Simulation summary

We ran r2SCAN+U on Mn$_{2}$Ag$_{3}$LiO$_{6}$ (C2/m) and found that its total spin moment per formula unit is 0.00 μB. We ran DFT-r2SCAN on YbLa$_{2}$ (P$\bar{3}$m1) and found that its total spin moment per formula unit is 0.07 μB. We ran DFT-r2SCAN on LiAsN$_{2}$ (I$\bar{4}$2d) and found that its total spin moment per formula unit is 0.00 μB. We ran DFT (LDA) on Al$_{2}$Fe$_{3}$ (Fdd2) and found that its total spin moment per formula unit is 6.34 μB. When RuCdTeO$_{6}$ (P$\bar{3}$1c) is calculated with DFT-r2SCAN, the total spin moment per formula unit is 0.00 μB. When CrNbO4 (I41md) is calculated with DFT-r2SCAN (remark: other calculations of this phase find no net moment), the total spin moment per formula unit is 3.0 μB. When EuIn₂As₂ (P6₃/mmc) is calculated with DFT (LDA), the total spin moment per formula unit is 7.0 μB. We ran DFT-PBEsol on Ga$_{2}$IrY$_{3}$La$_{3}$ (P$\bar{6}$2m) and found that its total spin moment per formula unit is 0.00 μB. We ran DFT-r2SCAN on ThPdS$_{2}$ (Pnma) and found that its total spin moment per formula unit is 0.00 μB. When Sb$_{4}$Te$_{2}$Se (R$\bar{3}$m) is calculated with r2SCAN+rVV10, the total spin moment per formula unit is 0.00 μB. We ran DFT-r2SCAN on PtCd (P4/mmm) and found that its total spin moment per formula unit is 0.00 μB. We ran DFT-r2SCAN on TaCaN$_{2}$ (R$\bar{3}$m) and found that its total spin moment per formula unit is 0.00 μB. When Ni$_{6}$CoMn (Pmm2) is calculated with TPSS (remark: another spin order may be lower), the total spin moment per formula unit is 8.66 μB. We ran r2SCAN+U on Ba2CoSi2O7 (C2/c) and found that its total spin moment per formula unit is 0.00 μB. When MnRhSr$_{2}$O$_{6}$ (P$\bar{3}$m1) is calculated with DFT-r2SCAN (remark: another spin order may be lower), the total spin moment per formula unit is 4.0 μB. When Ta2MnCo9 (P4/mmm) is calculated with DFT-r2SCAN, the total spin moment per formula unit is 13.15 μB. When Ru$_{2}$ZrN$_{3}$ (P4/mmm) is calculated with DFT (LDA), the total spin moment per formula unit is 0.19 μB. We ran r2SCAN+rVV10 on MoO$_{3}$ (P2$_{1}$/c) and found that its total spin moment per formula unit is 0.00 μB. We ran r2SCAN+rVV10 on CuCs$_{2}$B$_{2}$O$_{5}$ (Cc) and found that its total spin moment per formula unit is 0.00 μB. When RbVWO₆ (Ima2) is calculated with PBE+U, the total spin moment per formula unit is 0.00 μB. When UNBr (P4/nmm) is calculated with MGGAC, the total spin moment per formula unit is 2.00 μB. When Sc2TaC3 (P-3m1) is calculated with DFT-r2SCAN (remark: the magnetic order is undecided), the total spin moment per formula unit is 0.2 μB. We ran DFT-r2SCAN on Ga$_{2}$Fe$_{6}$N (P4/mmm) and found that its total spin moment per formula unit is 5.57 μB. We ran r2SCAN+U+rVV10 on VTi$_{15}$La$_{15}$SrTl$_{16}$O$_{64}$ (P4mm) and found that its total spin moment per formula unit is 0.00 μB. When Al$_{2}$CsF$_{7}$ (P6/m) is calculated with r2SCAN+rVV10, the total spin moment per formula unit is 0.00 μB. We ran DFT-r2SCAN on SnNiTh (F$\bar{4}$3m) and found that its total spin moment per formula unit is 0.00 μB. When LuZr2Ga3 (Cmcm) is calculated with DFT-r2SCAN, the total spin moment per formula unit is 0.00 μB. When Al$_{4}$MgLa (F$\bar{4}$3m) is calculated with DFT-r2SCAN, the total spin moment per formula unit is 0.00 μB. When ε-GaSe is calculated with r2SCAN+rVV10, the total spin moment per formula unit is 0.00 μB. When YVB4 (Pbam) is calculated with DFT-r2SCAN, the total spin moment per formula unit is 0.00 μB. We ran r2SCAN+D4 on Al$_{4}$Sb$_{2}$Te$_{3}$ (Imm2) and found that its total spin moment per formula unit is 0.00 μB. We ran r2SCAN+rVV10 on Be$_{4}$MgSe$_{5}$ (P2$_{1}$) and found that its total spin moment per formula unit is 0.00 μB.